Computed values

We ran DFT (r2SCAN) on Ni₆SiB [P4/mmm] (remark: the magnetic order is undecided) and found that its magnetic moment is 0.2 μB per atom. We ran DFT (r2SCAN) on ReAgO₄ [I4₁/a] and found that its magnetic moment is 0.0 μB per atom. When C₁₄H₁₇Cl₃CuN₂O₂ [P1̄] is calculated with r2SCAN+rVV10, the magnetic moment is 0.0 μB per atom. We ran DFT (r2SCAN) on GaRh₄La₂As₃ [P4̄m2] and found that its magnetic moment is 0.0 μB per atom. We ran r2SCAN+U on Co₃MgBiO₈ [R3̄m] and found that its magnetic moment is 0.0 μB per atom. We ran PBEsol+SOC on ZnFeRuY₂ [Imm2] and found that its magnetic moment is 0.3 μB per atom. When 1T-ZrS₂ is calculated with r2SCAN+rVV10, the magnetic moment is 0.0 μB per atom. We ran r2SCAN+rVV10 on BaSr2Mg6N6 [P-31m] and found that its magnetic moment is 0.0 μB per atom. We ran r2SCAN+U on Be₄Cu₂O₅ [C2] and found that its magnetic moment is 0.0 μB per atom. When FeGeOS [P4/nmm] is calculated with r2SCAN+rVV10, the magnetic moment is 1.0 μB per atom. We ran r2SCAN+rVV10 on Ba₈As₅O [I4̄] and found that its magnetic moment is 0.0 μB per atom. We ran DFT (r2SCAN) on Ru₂PaY₂ [Immm] and found that its magnetic moment is 0.0 μB per atom. We ran DFT (r2SCAN) on Ga₂CdSiN₄ [R3̄] and found that its magnetic moment is 0.0 μB per atom. We ran DFT (r2SCAN) on InRhPt₂ [I4/mmm] and found that its magnetic moment is 0.3 μB per atom. We ran r2SCAN+rVV10 on Pb2FeO2F2 [I4/mmm] and found that its magnetic moment is 0.6 μB per atom. We ran r2SCAN+U on FeB2O4 [P-1] and found that its magnetic moment is 0.0 μB per atom. When Zn₃TiSc₂ [Cmmm] is calculated with hybrid DFT (HSE06), the magnetic moment is 0.2 μB per atom. When Ni₇Fe₂Ho₃ [R3̄m] is calculated with DFT (r2SCAN) (remark: 4f moments left out; the magnetic order is undecided), the magnetic moment is 0.0 μB per atom. When Tc₃HfCu₃CaO₁₂ [P2₁/m] is calculated with r2SCAN+U, the magnetic moment is 0.1 μB per atom. We ran r2SCAN+U on W₃V₅O₂₀ [P1] and found that its magnetic moment is 0.1 μB per atom. We ran r2SCAN+U+rVV10 on MnPb₃Br₆Cl₂ [C2/m] and found that its magnetic moment is 0.0 μB per atom. When Co₂MoTiGe₂ [I4̄2d] is calculated with r2SCAN+rVV10, the magnetic moment is 0.0 μB per atom. When Al₄ZnFe₁₅ [P4/mmm] is calculated with DFT (r2SCAN), the magnetic moment is 1.8 μB per atom. We ran DFT (r2SCAN) on ScFe3Si2 [P6/mmm] and found that its magnetic moment is 0.0 μB per atom.